DFT results

r²SCAN predicts that Al2Fe4MoTa [P4/mmm, #123] has a magnetic moment of 0.00 μB per formula unit.
r²SCAN predicts that BF8Nb [P-421m, #113] has a magnetic moment of 0.00 μB per formula unit.